DFT results

1. Co₄ZnPb (P6̄m2, #187): PET-OMat-S (machine-learned potential) conventional cell volume 81.56 Å³, number of atoms in the cell 6, volume per atom 13.59 Å³
2. TaZrCrRu (P4mm): HSE06 hybrid DFT unit cell volume (Z = 1) 65.14 Å³
3. NbNi₂ (Immm, #71): GGA-PBEsol volume of the conventional unit cell (Z = 2) 75.67 Å³, volume per atom 12.61 Å³
4. CaScMoO₄ (P4₁22, #91): r2SCAN+U unit cell volume (28 atoms) 376.9 Å³
5. MnB₄ (Pnnm, #58): r2SCAN meta-GGA cell volume 72.00 Å³, number of atoms in the cell 10, volume per atom 7.200 Å³
6. GdFeO3-type BiNiO₃: GGA-PBEsol volume of the conventional unit cell (Z = 4) 219.8 Å³, volume per atom 10.99 Å³
7. Ag2SiS3 (Cmc21): r2SCAN meta-GGA volume of the unit cell 511.4 Å³, number of atoms in the cell 24
8. WOsSi (Pnma, #62): r2SCAN meta-GGA cell volume V 169.6 Å³, number of atoms in the cell 12
9. Ag₃CuSe₂ (R32, #155): vdW-DF-C09 volume of the unit cell (hexagonal axes) 376.4 Å³, number of formula units Z 3, volume per atom 20.91 Å³
10. TlAgMnSnCl₆ (R3, #146): DFT-LDA volume of the conventional unit cell (hexagonal axes, Z = 3) 730.0 Å³
11. RbAuCl₃ (C2/m, #12): HSEsol cell volume V 593.2 Å³, number of atoms in the cell 20, volume per atom 29.66 Å³
12. AlIn₃AsSb₃ (Cm, #8): PET-OMat-S (machine-learned potential) cell volume V 527.5 Å³, number of formula units Z 2
13. La₃FeAl₂O₉ (P4/mmm, #123): GGA-PBEsol unit cell volume (Z = 1) 162.4 Å³, volume per atom 10.83 Å³
14. Rb₂V₂Br₃Cl₃ (Pm, #6): MACE-MPA-0 (machine-learned potential) (remark: not the ground state) unit cell volume (10 atoms) 296.2 Å³
15. YbPdCu₄ (F4̄3m, #216): MACE-MPA-0 (machine-learned potential) unit cell volume 350.2 Å³, number of atoms in the cell 24
16. Ca2HgNP (P4/mmm): rVV10 unit cell volume (Z = 1) 102.8 Å³
17. RbH (P6₃/mmc, #194): DFT-LDA unit cell volume 93.72 Å³, number of atoms in the cell 4
18. Mg2CrPd5 (Pbam): r2SCAN meta-GGA unit cell volume (Z = 2) 243.5 Å³, volume per atom 15.22 Å³
19. BaAu₂F₁₂ (P4̄m2, #115): rev-vdW-DF2 unit cell volume 266.5 Å³, number of atoms in the cell 15
20. Ti3Rh2Pd2 (C2/m): r2SCAN meta-GGA cell volume V 209.9 Å³, number of formula units Z 2, volume per atom 14.99 Å³
21. Fe₃SnGe₂ (P6/mmm, #191): GGA-PBEsol cell volume V 87.42 Å³, number of atoms in the cell 6, volume per atom 14.57 Å³
22. TeO₂ (C2, #5): r2SCAN+D3(BJ) unit cell volume (Z = 4) 181.4 Å³
23. HgTe (C2, #5): PET-OMAD-S+D3(BJ) (machine-learned potential) cell volume (12 atoms) 332.2 Å³
24. CrSb₂O₄ (P4₂/mbc, #135): r2SCAN meta-GGA cell volume 393.4 Å³, number of formula units Z 4
25. chloranil (C₆Cl₄O₂): r2SCAN+rVV10 cell volume 390.5 Å³, number of atoms in the cell 24, volume per atom 16.27 Å³
26. SnSi5C2Ge4 (Pm): optB88-vdW unit cell volume 226.7 Å³, number of formula units Z 1, volume per atom 18.89 Å³
27. BaDy₂NiO₅ (Pnma, #62): r2SCAN+U cell volume V (36 atoms) 489.6 Å³
28. BaLaAgO₄ (I4mm, #107): GGA-PBEsol unit cell volume (Z = 2) 212.2 Å³
29. SrMg₂(AsO₄)₂ (P1̄, #2): r2SCAN meta-GGA unit cell volume (26 atoms) 333.8 Å³
30. HfTiPt2Cu2In2 (I-4): BEEF-vdW unit cell volume (32 atoms) 569.0 Å³
31. AgCuSnTe₃ (P2₁/m, #11): PET-OMat-S (machine-learned potential) volume of the unit cell 327.5 Å³, number of atoms in the cell 12, volume per atom 27.29 Å³
32. scotlandite (PbSO₃): MACE-MPA-0 (machine-learned potential) unit cell volume 157.5 Å³, number of atoms in the cell 10